Calculated properties

With r²SCAN, we obtain for Sc2TeO6 (space group P321, No. 150) a formation energy per atom of -2.7 eV per atom.

Calculations on YInSb2O8 (space group P-31m, No. 162) with HSE yield a formation energy per atom of -2.0 eV per atom.

Calculations on Cs2(HF2)I (space group P4/mbm, No. 127) with r2SCAN+rVV10 yield a formation energy per atom of -2.2 eV per atom.

Calculations on CsMn4As3 (space group P4/mmm, No. 123) with r²SCAN yield a formation energy per atom of -0.6 eV per atom.